[r2SCAN+rVV10] TeSe5 (space group C2), T/K = 300: phonon frequency at which cumulative κ_lat reaches 50% of the total = 33 cm^-1, phonon frequency at which cumulative κ_lat reaches 90% of the total = 82 cm^-1
[r2SCAN meta-GGA] β-molybdenum diboride (space group R-3m), T/K = 300: phonon frequency at which cumulative κ_lat reaches 50% of the total = 126 cm^-1, phonon frequency at which cumulative κ_lat reaches 90% of the total = 196 cm^-1
[r2SCAN meta-GGA] YBi2O4I (space group P4/mmm), T/K = 600: phonon frequency at which cumulative κ_lat reaches 50% of the total = 70 cm^-1, phonon frequency at which cumulative κ_lat reaches 90% of the total = 300 cm^-1
[r2SCAN meta-GGA] MgAgAs-type LuPtSb, T/K = 300: phonon frequency at which cumulative κ_lat reaches 50% of the total = 56 cm^-1, phonon frequency at which cumulative κ_lat reaches 90% of the total = 126 cm^-1
[r2SCAN meta-GGA] SrPdF4 (space group I4/mcm), T/K = 600: phonon frequency at which cumulative κ_lat reaches 50% of the total = 48 cm^-1, phonon frequency at which cumulative κ_lat reaches 90% of the total = 125 cm^-1
[r2SCAN+U] InCr(BO3)2 (space group R-3), at 600 K: phonon frequency at which cumulative κ_lat reaches 50% of the total = 85 cm^-1, phonon frequency at which cumulative κ_lat reaches 90% of the total = 242 cm^-1
[r2SCAN+rVV10] K3BP2 (space group C2/c), at 300 K: phonon frequency at which cumulative κ_lat reaches 50% of the total = 41 cm^-1, phonon frequency at which cumulative κ_lat reaches 90% of the total = 108 cm^-1
[r2SCAN meta-GGA] marcasite-type ruthenium dinitride, T/K = 300: phonon frequency at which cumulative κ_lat reaches 50% of the total = 123 cm^-1, phonon frequency at which cumulative κ_lat reaches 90% of the total = 219 cm^-1
[r2SCAN meta-GGA] Dy3ReO7 (space group C222_1), T/K = 600: phonon frequency at which cumulative κ_lat reaches 50% of the total = 52 cm^-1, phonon frequency at which cumulative κ_lat reaches 90% of the total = 193 cm^-1
[r2SCAN meta-GGA] Ca3PN (space group Pnma), at 300 K: phonon frequency at which cumulative κ_lat reaches 50% of the total = 67 cm^-1, phonon frequency at which cumulative κ_lat reaches 90% of the total = 321 cm^-1
[r2SCAN meta-GGA] Ti7TaN8 (space group Fm-3m), T/K = 600: phonon frequency at which cumulative κ_lat reaches 50% of the total = 108 cm^-1, phonon frequency at which cumulative κ_lat reaches 90% of the total = 218 cm^-1
[r2SCAN meta-GGA] B-type AlP3O9 (space group P21/c), at 600 K: phonon frequency at which cumulative κ_lat reaches 50% of the total = 77 cm^-1, phonon frequency at which cumulative κ_lat reaches 90% of the total = 395 cm^-1
[r2SCAN+U+rVV10] MnCr2O8 (space group P-3), T/K = 300: phonon frequency at which cumulative κ_lat reaches 50% of the total = 60 cm^-1, phonon frequency at which cumulative κ_lat reaches 90% of the total = 210 cm^-1
[r2SCAN meta-GGA] ilmenite sodium antimonate (space group R-3), T/K = 600: phonon frequency at which cumulative κ_lat reaches 50% of the total = 75 cm^-1, phonon frequency at which cumulative κ_lat reaches 90% of the total = 174 cm^-1
[r2SCAN+U] Mg2MnHfO6 (space group R3), T/K = 600: phonon frequency at which cumulative κ_lat reaches 50% of the total = 69 cm^-1, phonon frequency at which cumulative κ_lat reaches 90% of the total = 227 cm^-1
[r2SCAN meta-GGA] CrB-type VB (space group Cmcm), at 600 K: phonon frequency at which cumulative κ_lat reaches 50% of the total = 177 cm^-1, phonon frequency at which cumulative κ_lat reaches 90% of the total = 279 cm^-1
[r2SCAN meta-GGA] RbCdPO4 (space group P2_1/m), T/K = 300: phonon frequency at which cumulative κ_lat reaches 50% of the total = 38 cm^-1, phonon frequency at which cumulative κ_lat reaches 90% of the total = 135 cm^-1
[r2SCAN meta-GGA] B6C (space group R-3m), T/K = 600: phonon frequency at which cumulative κ_lat reaches 50% of the total = 207 cm^-1, phonon frequency at which cumulative κ_lat reaches 90% of the total = 415 cm^-1
[r2SCAN+rVV10] Zn3In2Se6 (space group R3), T/K = 600: phonon frequency at which cumulative κ_lat reaches 50% of the total = 30 cm^-1, phonon frequency at which cumulative κ_lat reaches 90% of the total = 58 cm^-1
[r2SCAN+rVV10] BaAgScSe3 (space group P21/m), at 300 K: phonon frequency at which cumulative κ_lat reaches 50% of the total = 28 cm^-1, phonon frequency at which cumulative κ_lat reaches 90% of the total = 118 cm^-1
[r2SCAN meta-GGA] SrMgAsF (space group P4/nmm), at 600 K: phonon frequency at which cumulative κ_lat reaches 50% of the total = 67 cm^-1, phonon frequency at which cumulative κ_lat reaches 90% of the total = 252 cm^-1
[r2SCAN+rVV10] CaSnS2 (space group P2_1/m), T/K = 300: phonon frequency at which cumulative κ_lat reaches 50% of the total = 84 cm^-1, phonon frequency at which cumulative κ_lat reaches 90% of the total = 213 cm^-1
[r2SCAN meta-GGA] SrLa2HfO6 (space group R3), at 600 K: phonon frequency at which cumulative κ_lat reaches 50% of the total = 45 cm^-1, phonon frequency at which cumulative κ_lat reaches 90% of the total = 133 cm^-1
[r2SCAN+U] MnGeTeO6 (space group P-31c), at 600 K: phonon frequency at which cumulative κ_lat reaches 50% of the total = 83 cm^-1, phonon frequency at which cumulative κ_lat reaches 90% of the total = 254 cm^-1